{"compound": "NpOs2(1 1 1) slab", "space_group": "No. 227", "system": "outermost layer half a layer of Os, subsurface Np", "method": "r2SCAN meta-GGA", "local moment on the osmium atoms nearest the surface [Bohr magnetons]": 0.14, "local moment on the neptunium atoms nearest the surface [Bohr magnetons]": 3.77}
{"compound": "PuIr2Si2(1 0 0) slab", "space_group": "No. 129", "system": "outermost layer PuIr2Si2, subsurface PuIr2Si2", "method": "r2SCAN meta-GGA", "local moment on the plutonium atoms nearest the surface [Bohr magnetons]": 4.96}
{"compound": "Y2Mn2B2C", "space_group": "C2/m", "system": "(001) surface, ending in Y over B", "method": "r2SCAN meta-GGA", "local moment on the manganese atoms nearest the surface [Bohr magnetons]": 1.71}
{"compound": "double perovskite Ca2MnWO6(0 0 1) slab", "system": "outermost layer half a layer of Ca, subsurface O, O, O, MnW, O, O, O, 2 Ca and O", "method": "r2SCAN+U", "local moment on the manganese atoms nearest the surface [Bohr magnetons]": 4.02}
{"compound": "dichromium tritelluride(10-10) slab", "space_group": "No. 163", "system": "outermost layer half a layer of Cr2Te4, subsurface Cr3Te4", "method": "r2SCAN meta-GGA", "local moment on the chromium atoms nearest the surface [Bohr magnetons]": 3.30}
{"compound": "chromium diantimonide(0 1 0) slab", "space_group": "No. 58", "system": "outermost layer half a layer of Cr, subsurface Sb", "method": "r2SCAN meta-GGA", "local moment on the chromium atoms nearest the surface [Bohr magnetons]": 3.80}
{"compound": "BaPtTaO6(0001) slab", "space_group": "No. 149", "system": "outermost layer half a layer of Ba, subsurface 3 O", "method": "r2SCAN meta-GGA", "local moment on the platinum atoms nearest the surface [Bohr magnetons]": 0.31}
{"compound": "6H-perovskite Ba3CaRu2O9(10-10) slab", "system": "outermost layer 2 Ba (out of Ba2Ru2), subsurface 2 O, 2 O, 2 Ru (out of Ba2Ru2) and 4 O", "method": "r2SCAN meta-GGA", "local moment on the ruthenium atoms nearest the surface [Bohr magnetons]": 1.32}
{"compound": "beta-BaV2(P2O7)2(0 1 -1) slab", "system": "outermost layer O (out of VO), subsurface V (out of VO) and O", "method": "r2SCAN+U", "local moment on the vanadium atoms nearest the surface [Bohr magnetons]": 1.44}
{"compound": "MgMnSi2O6", "space_group": "C2/c", "system": "(010) surface, ending in MgO2 over MnO2", "method": "r2SCAN+U", "local moment on the manganese atoms nearest the surface [Bohr magnetons]": 4.02}
{"compound": "BaCaCuO3", "space_group": "C2/m", "system": "(001) surface, ending in Ba over O", "method": "r2SCAN meta-GGA", "remark": "The ionisation energy lies outside the usual range, so it may be wrong", "local moment on the copper atoms nearest the surface [Bohr magnetons]": 0.49}
{"compound": "Y5Al(1 0 0) slab", "space_group": "No. 123", "system": "outermost layer half a layer of Y, subsurface Y2Al", "method": "r2SCAN meta-GGA", "local moment on the yttrium atoms nearest the surface [Bohr magnetons]": 0.20}
{"compound": "CsCl-type VRu(1 0 0) slab", "system": "outermost layer half a layer of Ru, subsurface V", "method": "r2SCAN meta-GGA", "local moment on the vanadium atoms nearest the surface [Bohr magnetons]": 1.13}
{"compound": "ScCo2", "space_group": "Fd-3m", "system": "(100) surface, ending in half a plane of Sc over 2 Co", "method": "r2SCAN meta-GGA", "local moment on the scandium atoms nearest the surface [Bohr magnetons]": 0.44, "local moment on the cobalt atoms nearest the surface [Bohr magnetons]": 1.67}
{"compound": "SmMnSi2(0 1 0) slab", "space_group": "No. 63", "system": "outermost layer Si, subsurface Sm", "method": "r2SCAN meta-GGA", "remark": "4f moments left out", "local moment on the manganese atoms nearest the surface [Bohr magnetons]": 3.31}
{"compound": "rhodonite (manganese(II) metasilicate)", "system": "(1 -1 1) surface, outermost layer O (out of MnO2), subsurface Mn (out of MnSiO2), O (out of MnO), Mn (out of MnO), SiO2 (out of MnSiO2), O, MnO (out of MnO2) and MnSiO", "method": "r2SCAN+U", "local moment on the manganese atoms nearest the surface [Bohr magnetons]": 3.96}